First-principles data

| Compound | Space group | Case | Functional | Result |
|---|---|---|---|---|
| Ba5Si2N6 | P2_12_12_1 | - | r2SCAN | ion-clamped dielectric constant 5.96; ionic contribution to the dielectric constant 14.4; refractive index n 2.44; birefringence 0.123; sub-bandgap reflectance 0.175; α_e 36.5 Å³ per formula unit |
| LiVO2(IO3)2 | P2_1/c | - | r2SCAN | elastic stiffness C44 37.0 GPa; elastic stiffness C55 38.9 GPa; elastic stiffness C66 27.9 GPa; elastic stiffness C15 15.0 GPa; elastic stiffness C25 4.0 GPa; elastic stiffness C35 9.9 GPa |
| P42/mnm MoO2(101) on C2/c Nb2O5(100) | - | - | r2SCAN+rVV10 | smallest cross-interface atomic separation 2.06 Å; potential step due to the interface dipole -1.84 eV |
| Li3MgCd2Te3Br3 | Pmn21 | Se on Br's site | the study of a defect (r2SCAN, against HSE06's band edges, with one trapped carrier's self-interaction removed) | defect formation energy for a midgap Fermi level, minimized over the allowed atomic chemical potentials -0.15 eV |